crystal; symmetry; system; theory; remark; result; measured
Rh2BiPS2; P21; -; DFT (LDA); doubtful: it includes the strain energy of another functional's geometry; mixing enthalpy with respect to P213 RhBiS and P213 RhPS 104.4 meV atom⁻¹; -
Ag2ZnPbTe4; I-4, no. 82; -; DFT-r2SCAN; -; lowest zone-center optical phonon frequency (negative if imaginary) 29.11 cm-1; -
Co21Ge2B6(111); Fm-3m, no. 225; Co termination above 7 Co and, on the other side, Ge termination above 3 B; DFT-r2SCAN; -; "average surface energy 2.28 J/m^2; half the trace of the mean surface stress tensor (tensile positive) 2.9 N/m"; -
CuInSe2; I-42d, no. 122; temperature: 300; Boltzmann equation in PET-MAD, on a structure that the potential relaxed and DFT didn't; -; "mean LTC at 300 K (phonon Boltzmann equation, machine-learned force field) 5.97 W/m·K; maximum directional lattice thermal conductivity κ_lat at T = 300 K (BTE with MLIP force constants) 6.08 W/m·K; Boltzmann-transport lattice thermal conductivity κl along the poorest-conducting direction at 300 K from a machine-learned force field 5.76 W/m·K; anisotropy factor κ_lat(max)/κ_lat(min) at T = 300 K from the BTE with MLIP force constants 1.05; MLIP-BTE average κ_lat at 300 K with no isotope scattering 6.00 W/m·K; average phonon broadening relative to mode frequency at 300 K from the BTE with a machine-learning force field 4.60 %"; thermal conductivity 8.6 W/(m K) (273 K)
SrY2O4; Pnma, no. 62; at a temperature of 300 K; DFT-r2SCAN; -; "median vg (heat carriers, lowest-κ direction) 2.4 km/s; τ_median of heat carriers along the axis of smallest κ 11 ps"; -
amorphous In2O3-ZnO-ZrO2 (molar ratio 48.1:32.6:19.3); -; -; DFT-r2SCAN; a learned potential made the glass; static relative permittivity 16.214; -
SrErCuS3; Cmcm, no. 63; hole-type charge carriers; DFT-HSE06; -; "thermopower at 600 K for a doping level of 1e+18 cm⁻³ 658 μV/K; thermopower at 600 K for a doping level of 1e+19 cm⁻³ 460 μV/K; thermopower at 600 K for a doping level of 1e+20 cm⁻³ 267 μV/K; thermopower at 600 K for a doping level of 1e+21 cm⁻³ 107 μV/K"; -
Be7SiN6; P4_2/nnm, no. 134; -; DD-RSH-CAM; -; calculated Eg^dir − Eg (DD-RSH-CAM) 0.00 eV; -